First-principles data

CuRu2P2I2 [F-43m] by MACE-MPA-0 (machine-learned potential) => unit-cell volume 1234 Å³, number of atoms in the cell 56
HfTiSnS6 [R3] by r2SCAN+D3(BJ) => unit-cell volume (hexagonal axes, Z = 3) 583.0 Å³
ScCrTeO₆ [P321, trigonal] by r²SCAN => unit-cell volume 300.0 Å³, number of formula units Z 3
Si₇Ge [R3, rhombohedral] by LDA => unit-cell volume (hexagonal axes) 425.1 Å³, number of formula units Z 3, volume per atom 17.71 Å³
KNaGa2Si2 [P4mm] by LDA => unit-cell volume 131.7 Å³, number of atoms in the cell 6
AlBSb₂ [C2/m, monoclinic] by rev-vdW-DF2 => unit-cell volume 353.3 Å³, number of formula units Z 4, volume per atom 22.08 Å³
Pt2Sn3 [P63/mmc] by r²SCAN => unit-cell volume (Z = 2) 215.9 Å³, volume per atom 21.59 Å³
ScTaRuIn [P4mm] by AM05 => unit-cell volume 72.71 Å³, number of formula units Z 1
CsSrPd₃Sb₃ [C2/m, monoclinic] by r2SCAN+rVV10 => unit-cell volume 841.6 Å³, number of formula units Z 4
PbSnTe₂ [Amm2, orthorhombic] by rev-vdW-DF2 => unit-cell volume 263.1 Å³, number of atoms in the cell 8
TlAuBr₃ [I4/mmm, tetragonal] by HSEsol => unit-cell volume (Z = 4) 627.4 Å³, volume per atom 31.37 Å³
BaCo₂NbN₃ [Cm, monoclinic] by r²SCAN => unit-cell volume (Z = 8) 781.8 Å³